Calculated properties

La5MgIn6 (Immm) / DFT (r2SCAN) / shear modulus G: 19.2 GPa / elastic modulus: 50.8 GPa / negative ratio of transverse to axial strain: 0.33 / mass density: 6.61 g/cm³ / bulk modulus: 48.5 GPa / Ranganathan–Ostoja-Starzewski anisotropy index: 4.1
Zn4SnGeO8 (I-4m2), Sb(Zn) defect, 1 of 8 replaced / DFT-PBEsol (remark: doubtful) / substitutional energy: 2.07 eV